Calculated properties

compound  symmetry  system  theory  remark  result
WRb2F7  #31  -  r²SCAN+U  -  formation energy -3.01 eV per atom
RhPd2Ag  R-3m  -  DFT (r2SCAN)  -  Im ε_inter at ħω = 3 eV 12; Im ε_inter at ħω = 5 eV 4.7
In2Se2S  #169  -  r²SCAN+rVV10  -  total magnetic moment per atom 0.00 μ_B/atom
Sr5(PO4)3F  P63/m  holes  HSE06 + spin-orbit coupling  The holes are so heavy that they may hop rather than move in bands, which the calculation assumes  thermopower at 900 K for a doping level of 1e+18 cm⁻³ 843 μV/K; thermopower at 900 K for a doping level of 1e+19 cm⁻³ 645 μV/K; thermopower at 900 K for a doping level of 1e+20 cm⁻³ 446 μV/K; thermopower at 900 K for a doping level of 1e+21 cm⁻³ 247 μV/K
IrGaInO6  #163  -  DFT (r2SCAN)  -  closest Ir–O contact distance 1.92 Å; closest Ga–O contact distance 1.97 Å; closest In–O contact distance 2.19 Å
Tl2BeF4 (thallium tetrafluoroberyllate)  #62  -  DFT (r2SCAN)  -  electron effective mass m_n* (density of states) 1.7 m_e; effective density of states for electrons at T = 300 K 5.5e+19 cm^-3; energy difference between the first and second conduction bands 0.00 eV; hole effective mass m_h* 8.3 m_e; valence band DOS mass 14 m_e; effective DOS N_v (T = 300 K) 1.3e+21 cm^-3
Cu2Cs3I5  #62  -  r²SCAN + spin-orbit coupling  -  valence-band spin splitting 0.00 meV; valence-band spin-splitting constant 0.00 eV Å; spin splitting of the conduction band 0.00 meV; SOC-induced spin-splitting parameter α (conduction band) 0.00 eV Å
C14 Fe2Mo  -  -  DFT (r2SCAN)  -  bulk modulus B 203 GPa